Computed values

Crystal & Space group & Functional & Result \\
\hline
LaPd₂PtSi & I4mm & r2SCAN meta-GGA & shear modulus 45.7 GPa; Young's modulus 123 GPa; Poisson ratio 0.35; density 10.2 g/cm³; hydrostatic bulk modulus 136 GPa; universal anisotropy index 0.10 \\
MgZrIrNi & F4̄3m & PET-OMat-S (machine-learned potential) & lowest optical phonon at the zone centre (negative if imaginary) 127.1 cm⁻¹ \\